Simulation summary

We ran r²SCAN on PtRh [P4/nmm] and found that its conventional cell volume is 58.07 Å³ and its number of atoms in the cell is 4.

We ran N12-SX on ZnAuAgGeSe₄ [I-4] and found that its unit cell volume (16 atoms) is 396.9 Å³.

We ran PBEsol on zinc-blende ZnS and found that its volume of the unit cell (Z = 4) is 153.7 Å³ and its volume per atom is 19.21 Å³.

We ran r²SCAN+rVV10 on CuCs₂SbCl₆ [Fm-3m] and found that its cell volume V is 1097 Å³, its number of atoms in the cell is 40 and its volume per atom is 27.42 Å³.

When double perovskite barium zinc tungstate is calculated with r²SCAN, the conventional cell volume is 539.0 Å³ and the number of atoms in the cell is 40.

When AlHgTeI [P3m1] is calculated with SevenNet-0 (machine-learned potential) (remark: doubtful: it relaxed to a cell whose proportions differ from the given one's by over 8%), the unit cell volume is 181.8 Å³ and the number of atoms in the cell is 4.

We ran PBEsol on AgCo₄Ni₃ [Cm] and found that its unit cell volume is 179.5 Å³ and its number of atoms in the cell is 16.

When cubic indium(III) phosphide [F-43m] is calculated with WC, the conventional cell volume is 202.6 Å³, the number of formula units Z is 4 and the volume per atom is 25.33 Å³.

We ran PBE on delafossite CuInO2 [R-3m] and found that its unit cell volume (hexagonal axes, Z = 3) is 171.3 Å³.

When barium zinc oxysulfide [Cmcm] is calculated with r²SCAN+rVV10, the cell volume is 307.4 Å³ and the number of atoms in the cell is 16.

We ran PBEsol on In₄AlAs₂Bi₃ [Imm2] and found that its volume of the conventional unit cell is 650.3 Å³, its number of atoms in the cell is 20 and its volume per atom is 32.51 Å³.

We ran r²SCAN+U on MnZnP₂O₇ [P-1] and found that its unit cell volume is 243.5 Å³, its number of formula units Z is 2 and its volume per atom is 11.07 Å³.

We ran PBEsol on CrTl₂FCl₃ [Immm] (remark: doubtful: it relaxed to a cell whose proportions differ from the given one's by over 8%) and found that its volume of the unit cell (Z = 2) is 328.8 Å³.

We ran PBEsol on PbHg₂SiP₄ [I-4] and found that its unit cell volume (Z = 2) is 378.0 Å³ and its volume per atom is 23.63 Å³.

We ran PET-OMat-S (machine-learned potential) on ErTlSe2 [R-3m] and found that its volume of the unit cell (hexagonal axes, 12 atoms) is 348.7 Å³ and its volume per atom is 29.06 Å³.

When TiCaN₂ [P2/c] is calculated with r²SCAN, the unit cell volume (8 atoms) is 93.68 Å³.

When Ir₄Cu₃O₁₂ [Im-3] is calculated with r²SCAN, the conventional cell volume is 400.5 Å³ and the number of atoms in the cell is 38.

We ran rev-vdW-DF2 on BiAgOCl₂ [Cmcm] and found that its cell volume V is 421.0 Å³ and its number of formula units Z is 4.

When ZnPtY₂ [Amm2] is calculated with HSE06, the unit cell volume (Z = 2) is 183.4 Å³.

When copper monofluorophosphate [P-1] is calculated with HSE06+D3, the unit cell volume (Z = 6) is 464.4 Å³.

We ran SevenNet-0+D3(BJ) (machine-learned potential) on cubic antiperovskite Ca₃GeO and found that its unit-cell volume (5 atoms) is 102.5 Å³.

We ran LDA on Sb₃GaP₄ [P3m1] (remark: doubtful: it relaxed to a cell whose proportions differ from the given one's by over 8%) and found that its unit cell volume (8 atoms) is 217.6 Å³ and its volume per atom is 27.20 Å³.

When MnBa₂Cl₆ [Fm-3m] is calculated with r²SCAN+U, the unit cell volume (Z = 4) is 934.6 Å³ and the volume per atom is 25.96 Å³.

We ran GAM on WMoGe4 [C2/m] and found that its unit cell volume is 175.9 Å³ and its number of formula units Z is 2.

When K2NiAs2 [Cmcm] is calculated with PBE, the unit-cell volume (20 atoms) is 540.6 Å³.

We ran r²SCAN on In2GeSe [P-4m2] and found that its cell volume V (Z = 1) is 118.5 Å³.

We ran r²SCAN+rVV10 on GaY₆Te₃S₂ [C2/m] and found that its unit cell volume is 617.3 Å³ and its number of atoms in the cell is 24.

We ran r²SCAN on MgK₂Rb₂P₂ [R-3m] and found that its conventional cell volume (hexagonal axes, Z = 3) is 816.2 Å³.

When Sc₃GeSe₂ [Immm] is calculated with PET-OMAD-S (machine-learned potential), the unit cell volume is 239.2 Å³ and the number of atoms in the cell is 12.

When Sm3InN [Pm-3m] is calculated with r²SCAN, the cell volume V (Z = 1) is 125.1 Å³ and the volume per atom is 25.03 Å³.

We ran r²SCAN on Ra(N3)2 [C2/m] and found that its conventional cell volume is 262.6 Å³ and its number of atoms in the cell is 14.

When Ra₂Ba₄As₃I₃ [P-1] is calculated with HSE06, the conventional cell volume (12 atoms) is 522.4 Å³ and the volume per atom is 43.53 Å³.